Computed values

* V2ZnBaO7 (#14): r2SCAN+rVV10 net magnetic moment per formula unit 0.00 μB
* Ti2Zr2As3 (#199): r²SCAN (remark: the magnetic order is undecided) net magnetic moment per formula unit 0.33 μB
* zeolite Li-A(BW) (LiAlSiO4·H2O): r2SCAN+rVV10 net magnetic moment per formula unit 0.00 μB
* Ir4YLa (#216): r²SCAN net magnetic moment per formula unit 0.00 μB
* Zn3Fe8VO16 (#115): r²SCAN (remark: another spin order may be lower) net magnetic moment per formula unit 37.02 μB
* LuAsO3 (#161): HSE06 net magnetic moment per formula unit 0.00 μB
* Pb2GaRh3 (#191): r²SCAN net magnetic moment per formula unit 0.00 μB
* CaBe2O3 (Aea2): r²SCAN net magnetic moment per formula unit 0.00 μB
* In4YCa3 (#123): r²SCAN net magnetic moment per formula unit 0.00 μB
* NbFeLaBaO6 (#82): WC (remark: other calculations of this phase find no net moment) net magnetic moment per formula unit 4.0 μB
* La4Zn2Sb5As3 (Pmm2): r2SCAN+rVV10 net magnetic moment per formula unit 0.00 μB
* AgTbTe2 (#113): HSE06 net magnetic moment per formula unit 0.00 μB
* PdCo2Fe (#99): WC (remark: another spin order may be lower) net magnetic moment per formula unit 6.37 μB
* L11 PtCo: r²SCAN net magnetic moment per formula unit 2.2 μB
* TiGe3N5 (#62): r²SCAN net magnetic moment per formula unit 0.00 μB
* Ga2AuRh4Fe (#123): r²SCAN (remark: another spin order may be lower) net magnetic moment per formula unit 5.00 μB